Computed values

Zr$_3$SnP (Cmcm, #63) by r²SCAN → energy above hull 69 meV/atom, cohesive energy 5.71 eV/atom, states at Fermi level 0.60 per eV per atom, unenhanced Sommerfeld coefficient 7.05 mJ/(mol K²), density 6.54 g/cm³, formation energy with spin-orbit coupling -0.972 eV/atom
Mg2RhIrO8 (Cmmm) by r²SCAN → energy above hull 100 meV/atom, cohesive energy 4.62 eV/atom, states at Fermi level 0.06 per eV per atom, unenhanced Sommerfeld coefficient 1.8 mJ/(mol K²), density 6.05 g/cm³, formation energy with spin-orbit coupling -1.402 eV/atom
Pd$_9$Au$_2$In (P4/mmm, #123) by r²SCAN → energy above hull 10 meV/atom, cohesive energy 4.05 eV/atom, states at Fermi level 0.96 per eV per atom, unenhanced Sommerfeld coefficient 27.2 mJ/(mol K²), density 12.96 g/cm³, formation energy with spin-orbit coupling -0.211 eV/atom
Ba$_2$CaSiO (C2/m, #12) by r²SCAN → mean linear thermal expansion coefficient at 300 K 14.46 10⁻⁶/K, mean Grüneisen parameter at 300 K 1.316, heat capacity at constant pressure at 300 K 120.30 J/(mol K), entropy at 298.15 K 189.90 J/(mol K)
Sr$_2$CaPdPt$_8$ (R$\bar{3}$m, #166) by r²SCAN → energy above hull 71 meV/atom, cohesive energy 5.34 eV/atom, states at Fermi level 0.64 per eV per atom, unenhanced Sommerfeld coefficient 18.0 mJ/(mol K²), density 13.68 g/cm³, formation energy with spin-orbit coupling -0.711 eV/atom
TiVS$_4$ (P2/m, #10), on the lattice of HfVS4 by PBEsol+DMFT → electronic heat capacity coefficient γ 30.108 mJ/(mol K²)
Si$_{20}$Sb$_{43}$Te$_{37}$ glass by r²SCAN+rVV10 (remark: a learned potential made the glass) → vibrational entropy at 300 K 5.26 k_B per atom, zero-point energy 25.7 meV/atom
Na$_5$Hf$_2$F$_{13}$ (C2/m, #12) by r²SCAN → isochoric heat capacity (50 K) 88 J/(mol K), isochoric heat capacity (100 K) 220 J/(mol K), isochoric heat capacity (200 K) 370 J/(mol K), isochoric heat capacity (298 K) 430 J/(mol K), isochoric heat capacity (600 K) 480 J/(mol K), isochoric heat capacity (1000 K) 492 J/(mol K)